First-principles data

HSE06 + SOC run on BiAsTe3 (P2_1/m, no. 11) finished: undoped Seebeck coefficient (300 K) = -97 μV/K, undoped Seebeck coefficient (600 K) = -95 μV/K, undoped Seebeck coefficient (900 K) = -84 μV/K
PBEsol+DMFT at 600 K with a fixed double counting, paramagnetic run on Ti2Mn3Al (P6_3/mmc, no. 194), double counting: fixed, bands: pbesol, kelvin: 600 finished: paramagnet's gap by DMFT = 0.0 eV, mass enhancement by DMFT = 1.41, electronic heat capacity coefficient γ by DMFT, per formula unit = 16.2 mJ/(mol K²), paramagnet's largest lasting local moment along one axis by DMFT = 0.38 μB, largest instantaneous local moment along one axis by DMFT = 2.01 μB
r2SCAN meta-GGA run on Mg5Pt2 (Ibam, no. 72) finished: permittivity at 633 nm (ε1) = -15, permittivity at 633 nm (ε2) = 12
r2SCAN with HSE06 band edges run on Tm3B5O12 (Pmna, no. 53), B vacancy (V_B), crystallographic site 8i, (x, y, z) = (0.2, 0.47, 0.15) (remark: 4f levels left out) finished: transition level above valence band (-2/-3) = 2.63 eV, transition level below conduction band (-2/-3) = 4.54 eV
r2SCAN meta-GGA run on DyMn12 (I-4m2, no. 119) (remark: metallic, and in good metals electrons carry most of the heat) finished: bulk over shear modulus = 1.09, longitudinal sound speed = 4.75 km/s, transverse sound speed = 3.05 km/s, mean sound speed = 3.35 km/s, Debye temperature = 397 K, minimum lattice thermal conductivity = 0.96 W/(m K)
r2SCAN meta-GGA run on FeRu3Pt8 (C2/m, no. 12) (remark: not the ground state; doubtful) finished: density of states within about 0.4 eV of the Fermi level = 0.963 states/eV per atom, energy of mixing from RuPt2 and FePt2 in the I4/mmm structure = -9.625 meV/atom
r2SCAN+rVV10 run on K2MgSn2S6 (C2/m) finished: rms displacement along one axis at 298 K (K) = 0.139 Å, rms displacement along one axis at 298 K (Mg) = 0.110 Å, rms displacement along one axis at 298 K (Sn) = 0.094 Å, rms displacement along one axis at 298 K (S) = 0.099 Å
r2SCAN meta-GGA run on TiRhIrIn (F-43m, no. 216) finished: permittivity at 633 nm (ε1) = 9.6, permittivity at 633 nm (ε2) = 22
MACE-MPA-0 (machine-learned potential) run on MgTa2O6 (C2/m) finished: lowest optical phonon at the zone centre (negative if imaginary) = -96.45 cm⁻¹
r2SCAN meta-GGA run on SrNi6Ga12 (R-3m, no. 166) finished: states at the Fermi level per eV per atom of its element (Sr 4d) = 0.13, states at the Fermi level per eV per atom of its element (Ni 3d) = 0.29, states at the Fermi level per eV per atom of its element (Ga 4s) = 0.064, states at the Fermi level per eV per atom of its element (Ga 4p) = 0.17
r2SCAN meta-GGA run on Y3P2Se (C2/m, no. 12) finished: volume = 23.2 Å³ per atom
r2SCAN meta-GGA run on Pd12Au3Sn (P4/mmm, no. 123) finished: states at Fermi level with spin-orbit coupling = 0.94 per eV per atom
r2SCAN meta-GGA run on Zr6MnGe2 (P-62m, no. 189) finished: resistivity times mean free path along worst axis = 32.4 ×10⁻¹⁶ Ω m², spin polarisation of current = 32 %
GFN1-xTB (tight binding) run on B5N4As (I-4) finished: lowest optical phonon at the zone centre (negative if imaginary) = 380.4 cm⁻¹
r2SCAN meta-GGA run on indium trinitrate (Cc, no. 9) finished: elastic constant (C46) = -8.0 GPa
DFT (PBEsol) run on HfFe5 (F-43m, no. 216) finished: lattice constant a = 6.688 Å, density = 10.16 g/cm³, mean distance to the nearest neighbour = 2.491 Å, shortest distance from Hf to its first shell of neighbours = 2.774 Å, longest distance from Hf to its first shell of neighbours = 2.896 Å
r2SCAN, for the best-conducting or the mean polarisation run on LaMg4Zn2 (Cmmm, no. 65) finished: energy of the lowest plasmon for the best-conducting or the mean polarisation = 11.50 eV
r2SCAN+U run on Zn2NiAsO6 (C2/c, no. 15) finished: elastic constant (C46) = 9.0 GPa
r2SCAN meta-GGA run on Mg2RhAu3 (Pm) finished: field gradient Vzz (Rh) = -1.62 ×10²¹ V/m²
r2SCAN meta-GGA run on LaMgPd5P2 (P4/mmm) finished: absorption of a small sphere in water (400 to 700 nm) = 19 μm²/μm³, absorption of a small sphere in water (700 to 1350 nm) = 3.8 μm²/μm³
r2SCAN+rVV10 run on C3H14FInN2O6P2 (P-1, no. 2) finished: electron mass (at 9° from a) = 0.89 m_e, electron mass (at 13° from b) = 2.1 m_e, electron mass (at 3° from the normal to the ab plane) = 12 m_e
r2SCAN meta-GGA run on Tb4Ni10Ga21 (C2/m, no. 12) finished: states at the Fermi level per eV per atom of its element (Tb 5d) = 0.39, states at the Fermi level per eV per atom of its element (Ni 3d) = 0.33, states at the Fermi level per eV per atom of its element (Ga 4s) = 0.038, states at the Fermi level per eV per atom of its element (Ga 4p) = 0.18
DFT (PBEsol) run on Mg2Cd2HgTe5 (R3m, no. 160), at p = 1.5 GPa finished: lowest optical phonon at the zone centre (negative if imaginary) = 16.47 cm⁻¹
r2SCAN meta-GGA run on CaCu5-type NdPt5, (10-10) slab, terminated by a half layer of Pt over NdPt finished: work function = 4.37 eV
r2SCAN+rVV10 run on C10H16O4 (P-1, no. 2) finished: electron mass (at 7° from a) = 1.2 m_e, electron mass (at 25° from [111]) = 3.4 m_e, electron mass (at 4° from [01−1]) = 4.6 m_e
DFT (PBEsol) run on Cu2InScO4 (C2/m, no. 12) finished: bulk modulus = 139 GPa
r2SCAN+rVV10 and r2SCAN run on BaZnOTe (P6_3mc, no. 186) finished: largest longitudinal e = 0.22 C/m², largest longitudinal d = 3.8 pC/N, largest shear d = 8.9 pC/N, size of hydrostatic d = 1.5 pC/N, largest longitudinal g = 40.3 mV m/N, largest thickness coupling k2 = 0.6 %
r2SCAN+U run on MnVAsO6 (P-31c, no. 163) finished: gap slope with pressure = -47.8 meV/GPa, calculated gap slope with log volume = 5.92 eV, calculated least direct gap slope with log volume = 7.37 eV, log moment slope with log volume = -0.14, hydrostatic bulk modulus = 124 GPa
r2SCAN meta-GGA run on Ce2Ac3UN6 (C2/m) finished: plasma frequency = 1.52 eV, rms Fermi velocity = 2.46 ×10⁵ m/s, resistivity times mean free path = 60.0 ×10⁻¹⁶ Ω m², lowest plasma frequency = 1.25 eV, highest plasma frequency = 1.84 eV, resistivity times mean free path along best axis = 47.9 ×10⁻¹⁶ Ω m²
r2SCAN+rVV10 run on CsSrYBr6 (P-31c) finished: quadrupole coupling size (Br) = 55.4 MHz, highest NQR line (Br) = 29.5 MHz
r2SCAN meta-GGA run on Hg3BeS4 (I-42m, no. 121) finished: electron Frohlich coupling = 0.634, electron polaron binding = 15 meV, electron polaron mass = 0.12 m_e, hole Frohlich coupling = 1.38, hole polaron binding = 32 meV, hole polaron mass = 0.79 m_e
r2SCAN meta-GGA run on Sc2Hf3ZrN6 (C2/m, no. 12) finished: bulk modulus = 254 GPa